Calculated properties

- ordered K2S0.5Se0.5 in P4/mmm, No. 123: mBEEF formation energy -1.26 eV/atom
- In4NP3 in P3m1, No. 156: r²SCAN+rVV10 formation energy -0.16 eV/atom
- CaB2H8 in Ccce: DFT-r2SCAN formation energy -0.12 eV/atom
- YScSe3 in Cmcm, No. 63: DFT-r2SCAN formation energy -2.06 eV/atom
- cuspidine-type Gd4Ga2O9: DFT-HSE06 formation energy -3.05 eV/atom
- ordered Ta0.5Nb0.5CoSi2 in P-4m2, No. 115: DFT-r2SCAN formation energy -0.20 eV/atom
- Ba2AgGa7 in P-4m2, no spin: DFT-r2SCAN formation energy -0.46 eV/atom
- SrAlSb in Pnma, No. 62: r²SCAN+rVV10 formation energy -0.74 eV/atom
- In3Zr3TiS8 in R-3m, No. 166: DFT-r2SCAN formation energy -1.33 eV/atom
- SrNi2Si2N in I4/mmm, No. 139: DFT-r2SCAN formation energy -0.82 eV/atom
- Y8SiBi3Te4 in R-3m, No. 166: r²SCAN+rVV10 formation energy -1.37 eV/atom
- SrY2IrO6 in P21/c: DFT-r2SCAN formation energy -2.71 eV/atom